Task: estimate the HSE result for CaAuP (P63/mmc).
Answer: lowest zone-centre optic mode frequency (negative when imaginary) 56.62 1/cm

Task: estimate the GGA-PBEsol result for tetragonal Cu<sub>2</sub>GaScS<sub>4</sub> (I-42m, No. 121) (constrained to the Cu<sub>2</sub>GaAlS<sub>4</sub> lattice).
Answer: lowest zone-centre optic mode frequency (negative when imaginary) 45.71 1/cm

Task: estimate the GGA-PBEsol result for cubic K<sub>2</sub>NaP (F-43m, No. 216).
Answer: lowest zone-centre optic mode frequency (negative when imaginary) 101.3 1/cm and double refraction (n<sub>e</sub> − n<sub>o</sub>) 0.000

Q: What does HSE give for hexagonal La<sub>2</sub>O (P6<sub>3</sub>mc, No. 186)?
A: The lowest zone-centre optic mode frequency (negative when imaginary) is 13.42 1/cm.

Q: What does r²SCAN give for tetragonal K<sub>2</sub>CaTa<sub>2</sub>O<sub>7</sub> (I4/mmm, No. 139)?
A: The lowest zone-centre optic mode frequency (negative when imaginary) is -82.85 1/cm, the average electronic part of the relative permittivity is 3.831, the static refractive index n(0) averaged over directions is 1.957 and the double refraction (n<sub>e</sub> − n<sub>o</sub>) is -0.102.

Task: estimate the HSE06+D3(BJ) result for monoclinic ordered Al<sub>2</sub>S<sub>2</sub>Te<sub>0.5</sub>Se<sub>0.5</sub> (Cm, No. 8).
Answer: lowest zone-centre optic mode frequency (negative when imaginary) 55.52 1/cm

Task: estimate the r²SCAN result for 1T-PdSe2 (P-3m1) (+0.75% shear strain between [0001] and [1-100]).
Answer: lowest zone-centre optic mode frequency (negative when imaginary) 132.2 1/cm

Q: What does r²SCAN give for tetragonal TiCoPtGa (I-4m2, No. 119) (4 GPa)?
A: The lowest zone-centre optic mode frequency (negative when imaginary) is 137.4 1/cm.

Q: What does r²SCAN give for rhombohedral Sn<sub>2</sub>AsI (R-3m, No. 166)?
A: The lowest zone-centre optic mode frequency (negative when imaginary) is 26.80 1/cm.

Q: What does r²SCAN give for tetragonal K<sub>2</sub>BeGeTe<sub>4</sub> (I-4, No. 82) (+3% (001) biaxial strain, out-of-plane dimension fixed)?
A: The lowest zone-centre optic mode frequency (negative when imaginary) is 30.12 1/cm, the average electronic part of the relative permittivity is 6.755 and the static refractive index n(0) averaged over directions is 2.599.

Q: What does PET-OMAD-S (machine-learned potential) give for rhombohedral CsLaSe<sub>2</sub> (R-3m, No. 166)?
A: The lowest zone-centre optic mode frequency (negative when imaginary) is 53.89 1/cm, the directionally averaged lattice thermal conductivity κ<sub>L</sub> at 300 K is 1.628 W/(m·K), the 300 K lattice thermal conductivity (LTC) transverse to the c axis is 1.653 W/(m·K), the lattice thermal conductivity κ<sub>L</sub> along c at 300 K is 1.578 W/(m·K) and the mean κ<sub>lat</sub> of the monoisotopic crystal at T = 300 K is 1.633 W/(m·K).

Q: What does HISS give for LaAlSeS (Pm) (-1.6% biaxial strain in the (001) plane)?
A: The lowest zone-centre optic mode frequency (negative when imaginary) is 127.7 1/cm.

Q: What does r²SCAN give for monoclinic CrAuTe<sub>4</sub> (P2/m, No. 10) (remark: not the ground state)?
A: The lowest zone-centre optic mode frequency (negative when imaginary) is 49.90 1/cm.

Q: What does HSE give for orthorhombic VWRhPt (Pmmm, No. 47) (shear strain of +4.5% between the [100] and [001] directions)?
A: The lowest zone-centre optic mode frequency (negative when imaginary) is 105.9 1/cm.

Q: What does PBEsol+D3(BJ) give for Hg3ZnTe4 (R3m)?
A: The lowest zone-centre optic mode frequency (negative when imaginary) is 17.64 1/cm.

Task: estimate the GGA-PBEsol result for MgZnHg4Se4Te2 (Cm).
Answer: lowest zone-centre optic mode frequency (negative when imaginary) 22.15 1/cm